{"formula": "Hf₂GeAs₃", "sg": "P4̄m2, tetragonal", "xc": "r²SCAN", "remark": "metallic, and in good metals electrons carry most of the heat", "κ_e at room temperature (Wiedemann–Franz, PBEsol) [W/m·K]": 22, "K/G": 2.18, "speed of sound (longitudinal) [km/s]": 4.47, "S-wave velocity V_S [km/s]": 2.39, "mean acoustic wave velocity [km/s]": 2.67, "T_Debye [K]": 300, "κ_min [W/m·K]": 0.73}
{"formula": "CdPdCa", "sg": "Pnma, orthorhombic", "xc": "r²SCAN", "remark": "metallic, and in good metals electrons carry most of the heat", "κ_e (Wiedemann–Franz, 300 K) [W/m·K]": 68, "K/G": 2.94, "speed of sound (longitudinal) [km/s]": 3.81, "S-wave velocity V_S [km/s]": 1.85, "mean acoustic wave velocity [km/s]": 2.07, "T_Debye [K]": 219, "κ_min [W/m·K]": 0.53}
{"formula": "ZnY₅Te₄", "sg": "I4/m, tetragonal", "xc": "r²SCAN+rVV10", "remark": "metallic, and in good metals electrons carry most of the heat", "Wiedemann–Franz estimate of the electron thermal conductivity in r2SCAN at room temperature [W/m·K]": 14, "K/G": 1.72, "speed of sound (longitudinal) [km/s]": 4.29, "S-wave velocity V_S [km/s]": 2.46, "mean acoustic wave velocity [km/s]": 2.73, "T_Debye [K]": 266, "κ_min [W/m·K]": 0.55}
{"formula": "Ti2W7", "sg": "P-3m1", "xc": "r²SCAN", "remark": "metallic, and in good metals electrons carry most of the heat", "κ_e (Wiedemann–Franz, 300 K) [W/m·K]": 74, "K/G": 2.92, "speed of sound (longitudinal) [km/s]": 4.89, "S-wave velocity V_S [km/s]": 2.37, "mean acoustic wave velocity [km/s]": 2.66, "T_Debye [K]": 316, "κ_min [W/m·K]": 0.85}
{"formula": "AlGa₂PtLa", "sg": "Imm2, orthorhombic", "xc": "r²SCAN", "remark": "metallic, and in good metals electrons carry most of the heat", "κ_e (Wiedemann–Franz, 300 K) [W/m·K]": 27, "K/G": 2.16, "speed of sound (longitudinal) [km/s]": 4.38, "S-wave velocity V_S [km/s]": 2.34, "mean acoustic wave velocity [km/s]": 2.62, "T_Debye [K]": 287, "κ_min [W/m·K]": 0.68}